[r²SCAN] MgSi23 [Pm-3n]: isochoric heat capacity (50 K) = 70 J/(mol K), isochoric heat capacity (100 K) = 199 J/(mol K), isochoric heat capacity (200 K) = 396 J/(mol K), isochoric heat capacity (298 K) = 487 J/(mol K), isochoric heat capacity (600 K) = 566 J/(mol K), isochoric heat capacity (1000 K) = 588 J/(mol K)
[r²SCAN] Pt2AgGa [P4/mmm]: lowest optical phonon at the zone centre (negative if imaginary) = 64.98 cm⁻¹, mean linear thermal expansion coefficient at 300 K = 12.54 10⁻⁶/K, mean Grüneisen parameter at 300 K = 2.549, heat capacity at constant pressure at 300 K = 99.80 J/(mol K), entropy at 298.15 K = 160.56 J/(mol K)
[PBEsol+DMFT] PtNi2 [C2/m], (100) surface, 3.9 Å film: electronic heat capacity coefficient γ = 61.35 mJ/(mol K²)
[r2SCAN+rVV10] C8H10Mn3N8O10 [P21/c]: vibrational entropy (50 K) = 43 J/(mol K), vibrational entropy (100 K) = 144 J/(mol K), vibrational entropy (200 K) = 347 J/(mol K), vibrational entropy (298 K) = 519 J/(mol K), vibrational entropy (600 K) = 928 J/(mol K), vibrational entropy (1000 K) = 1314 J/(mol K)
[r²SCAN] Au7Ga2 with Pd on 4 of 21 Au sites and Zn on 2 of 6 Ga sites: volume change on forming from the elements = -2.79 %, heat of formation = -0.192 eV/atom, energy above competing phases = 0.050 eV/atom
[r²SCAN] Ag2As2O7 [Fd-3m]: energy above hull = 92 meV/atom, cohesive energy = 3.67 eV/atom, states at Fermi level = 0.04 per eV per atom, unenhanced Sommerfeld coefficient = 1.1 mJ/(mol K²), density = 6.90 g/cm³
[r²SCAN] FeRh2Pd [P4/mmm]: energy above hull = 89 meV/atom, cohesive energy = 4.96 eV/atom, states at Fermi level = 1.16 per eV per atom, unenhanced Sommerfeld coefficient = 10.92 mJ/(mol K²), density = 11.12 g/cm³
[r²SCAN] Y6MnSn2S14 [P3]: vibrational entropy (50 K) = 69 J/(mol K), vibrational entropy (100 K) = 225 J/(mol K), vibrational entropy (200 K) = 506 J/(mol K), vibrational entropy (298 K) = 706 J/(mol K), vibrational entropy (600 K) = 1090 J/(mol K), vibrational entropy (1000 K) = 1378 J/(mol K)
[r2SCAN, harmonic, at constant volume] ScNiB2 [Pnma]: harmonic heat capacity at 298 K by r2SCAN = 72.4 J/(mol K)
[r2SCAN+U] Cs4KPu3Cl12 [Im-3m]: energy above hull = 3 meV/atom, states at Fermi level = 0.48 per eV per atom, unenhanced Sommerfeld coefficient = 22.4 mJ/(mol K²), density = 3.94 g/cm³, states at Fermi level with spin-orbit coupling = 0.51 per eV per atom
[r²SCAN] GdCu2In [Fm-3m]: energy above hull = 41 meV/atom, cohesive energy = 3.88 eV/atom, states at Fermi level = 0.35 per eV per atom, unenhanced Sommerfeld coefficient = 3.24 mJ/(mol K²), density = 9.08 g/cm³
[PBEsol+DMFT] MoP2 [Cmc21]: electronic heat capacity coefficient γ = 1.422 mJ/(mol K²)
[PBEsol+DMFT] LaPdSn [P-62m], +4.5% uniaxial strain along [11-20]: electronic heat capacity coefficient γ = 2.211 mJ/(mol K²)
[r²SCAN] YPd2Au [P4/mmm]: energy above hull = 10 meV/atom, cohesive energy = 4.80 eV/atom, states at Fermi level = 0.18 per eV per atom, unenhanced Sommerfeld coefficient = 1.68 mJ/(mol K²), density = 11.63 g/cm³, formation energy with spin-orbit coupling = -0.874 eV/atom
[r2SCAN+U] EuAmZrVO6 [Cm]: energy above hull = 18 meV/atom, states at Fermi level = 0.84 per eV per atom, unenhanced Sommerfeld coefficient = 19.7 mJ/(mol K²), density = 8.25 g/cm³, formation energy with spin-orbit coupling = -3.302 eV/atom
[r2SCAN+rVV10] CsSnS3 [P-1]: isochoric heat capacity (50 K) = 47.0 J/(mol K), isochoric heat capacity (100 K) = 78.0 J/(mol K), isochoric heat capacity (200 K) = 105.5 J/(mol K), isochoric heat capacity (298 K) = 115.0 J/(mol K), isochoric heat capacity (600 K) = 122.0 J/(mol K), isochoric heat capacity (1000 K) = 123.5 J/(mol K)
[r²SCAN] SrGe(PO4)2 [C2/c]: isochoric heat capacity (50 K) = 26 J/(mol K), isochoric heat capacity (100 K) = 76 J/(mol K), isochoric heat capacity (200 K) = 148 J/(mol K), isochoric heat capacity (298 K) = 193 J/(mol K), isochoric heat capacity (600 K) = 258 J/(mol K), isochoric heat capacity (1000 K) = 282 J/(mol K)
[PBEsol+DMFT] Pd4SnBi [F-43m]: electronic heat capacity coefficient γ = 21.870 mJ/(mol K²)
[r2SCAN+rVV10] a-Si0.57C0.291N0.139:H (21 at.% H, 2.408 g/cm3) (remark: a learned potential made the glass): vibrational entropy at 300 K = 1.24 k_B per atom, zero-point energy = 124 meV/atom
[PBEsol+DMFT] L12 Fe3Ge, -1% [001] uniaxial strain: electronic heat capacity coefficient γ = 105.16 mJ/(mol K²)
[r²SCAN] Mg3BN3 [P63/m]: isochoric heat capacity (50 K) = 4.2 J/(mol K), isochoric heat capacity (100 K) = 28.7 J/(mol K), isochoric heat capacity (200 K) = 81.2 J/(mol K), isochoric heat capacity (298 K) = 113.4 J/(mol K), isochoric heat capacity (600 K) = 153.3 J/(mol K), isochoric heat capacity (1000 K) = 165.9 J/(mol K)
[r²SCAN] La3Co7Pd2 [R-3m]: energy above hull = 196 meV/atom, cohesive energy = 4.52 eV/atom, states at Fermi level = 0.32 per eV per atom, unenhanced Sommerfeld coefficient = 8.9 mJ/(mol K²), density = 8.66 g/cm³
[r²SCAN] Ca2Ni3GaGe4 [P-4m2]: energy above hull = 36 meV/atom, cohesive energy = 4.16 eV/atom, states at Fermi level = 0.40 per eV per atom, unenhanced Sommerfeld coefficient = 9.4 mJ/(mol K²), density = 6.12 g/cm³
[r²SCAN] NiCu2Au2 [C2/m]: energy above hull = 75 meV/atom, cohesive energy = 3.83 eV/atom, states at Fermi level = 0.44 per eV per atom, unenhanced Sommerfeld coefficient = 5.15 mJ/(mol K²), density = 14.01 g/cm³, formation energy with spin-orbit coupling = 0.014 eV/atom
[PBEsol+DMFT] Hf2TiSe4Te2 [Cm]: electronic heat capacity coefficient γ = 4.428 mJ/(mol K²)
[r²SCAN] Ti12In3Ga [P4/mmm]: energy above hull = 12 meV/atom, cohesive energy = 4.36 eV/atom, states at Fermi level = 0.60 per eV per atom, unenhanced Sommerfeld coefficient = 22.6 mJ/(mol K²), density = 5.63 g/cm³
[r²SCAN] W6Fe7 μ phase: energy above hull = 129 meV/atom, cohesive energy = 6.06 eV/atom, states at Fermi level = 0.90 per eV per atom, unenhanced Sommerfeld coefficient = 27.6 mJ/(mol K²), density = 14.41 g/cm³, formation energy with spin-orbit coupling = 0.133 eV/atom
[r2SCAN+rVV10] Sr6P2NS [P21/c]: energy above hull = 82 meV/atom, cohesive energy = 3.95 eV/atom, states at Fermi level = 0.22 per eV per atom, unenhanced Sommerfeld coefficient = 5.2 mJ/(mol K²), density = 3.72 g/cm³
[r²SCAN] TaW2MnB4 [Pmm2]: energy above hull = 27 meV/atom, cohesive energy = 7.01 eV/atom, states at Fermi level = 0.29 per eV per atom, unenhanced Sommerfeld coefficient = 5.44 mJ/(mol K²), density = 13.17 g/cm³, formation energy with spin-orbit coupling = -0.511 eV/atom
[r2SCAN+U] NiV2Te2O10 [P-1]: vibrational entropy (50 K) = 16 J/(mol K), vibrational entropy (100 K) = 66 J/(mol K), vibrational entropy (200 K) = 180 J/(mol K), vibrational entropy (298 K) = 279 J/(mol K), vibrational entropy (600 K) = 499 J/(mol K), vibrational entropy (1000 K) = 680 J/(mol K)
[r²SCAN] Mn3FeP4 [Pm]: energy above hull = 4 meV/atom, cohesive energy = 4.01 eV/atom, states at Fermi level = 0.36 per eV per atom, unenhanced Sommerfeld coefficient = 6.80 mJ/(mol K²), density = 5.93 g/cm³
[r2SCAN, harmonic, at constant volume] alpha-ZnP2O6 [C2/c]: harmonic heat capacity at 298 K by r2SCAN = 142.2 J/(mol K)